First-principles data

Compound  Symmetry  Theory  Remark  Result
WSTe  No. 216  mBEEF  -  volume of the conventional unit cell (Z = 16) 1075 Å³
La$_2$Au$_4$GeBi  No. 164  DFT (r2SCAN)  -  volume of the conventional unit cell 193.0 Å³; number of formula units Z 1
MgY3O  Pmmm  r2SCAN+D3(BJ)  -  volume of the conventional unit cell 114.6 Å³; number of formula units Z 1
Ta$_2$Ni$_7$  No. 12  DFT (PBEsol)  -  volume of the conventional unit cell 210.6 Å³; number of atoms in the cell 18
Y$_2$ZnIn$_2$  No. 12  DFT (r2SCAN)  -  volume of the conventional unit cell (Z = 4) 494.8 Å³
WVTe4  P-6m2  optB86b-vdW  -  volume of the conventional unit cell (Z = 1) 151.6 Å³
tetradymite-type Sb$_2$SeTe$_2$  No. 166  DFT (LDA)  -  volume of the conventional unit cell (hexagonal axes) 442.4 Å³; number of formula units Z 3; volume per atom 29.49 Å³
Sc$_2$BN$_3$  No. 186  SevenNet-l3i5 (machine-learned potential)  -  volume of the conventional unit cell 141.4 Å³; number of atoms in the cell 12
CrFe$_2$Ru  No. 119  DFT (PBEsol)  doubtful  volume of the conventional unit cell (8 atoms) 91.25 Å³; volume per atom 11.41 Å³
Ta$_{16}$GeC$_8$As$_7$  No. 187  DFT (r2SCAN)  -  volume of the conventional unit cell 453.8 Å³; number of formula units Z 1; volume per atom 14.18 Å³
Ga$_4$Se$_4$TeS  No. 25  DFT (r2SCAN)  -  volume of the conventional unit cell 566.5 Å³; number of formula units Z 2
Na$_2$Se$_2$O$_5$  No. 11  DFT (r2SCAN)  -  volume of the conventional unit cell 273.2 Å³; number of formula units Z 2; volume per atom 15.18 Å³
CaCu5-type LaCo$_5$  No. 191  MACE-MPA-0 (machine-learned potential)  -  volume of the conventional unit cell (Z = 1) 87.54 Å³
Sr$_2$In$_3$GaO$_8$  No. 166  MACE-MPA-0 (machine-learned potential)  -  volume of the conventional unit cell (hexagonal axes) 632.4 Å³; number of formula units Z 3
SrP$_2$O$_3$N$_2$  No. 26  DFT (PBE)  -  volume of the conventional unit cell (16 atoms) 232.5 Å³
TiReSi  No. 189  optB88-vdW  -  volume of the conventional unit cell 130.8 Å³; number of atoms in the cell 9
SiS2  P3221  PET-OMAD-S+D3(BJ) (machine-learned potential)  -  volume of the conventional unit cell 179.3 Å³; number of atoms in the cell 9
HfTiSe$_2$Te$_2$  No. 164  DFT (LDA)  -  volume of the conventional unit cell 139.4 Å³; number of formula units Z 1
MnNi  No. 187  PET-OMAD-S (machine-learned potential)  not the ground state  volume of the conventional unit cell (2 atoms) 20.46 Å³
W$_5$As  No. 129  DFT (r2SCAN)  -  volume of the conventional unit cell 200.5 Å³; number of atoms in the cell 12
TiCo$_2$Al$_5$  No. 139  DFT (r2SCAN)  -  volume of the conventional unit cell (Z = 2) 216.3 Å³; volume per atom 13.52 Å³
PtS  No. 225  DFT (r2SCAN)  -  volume of the conventional unit cell (8 atoms) 126.3 Å³
ZrIr$_2$Cu  No. 123  DFT (r2SCAN)  -  volume of the conventional unit cell (4 atoms) 60.13 Å³
SrBi$_3$Te$_4$  No. 221  DFT (r2SCAN)  -  volume of the conventional unit cell (Z = 1) 278.5 Å³; volume per atom 34.81 Å³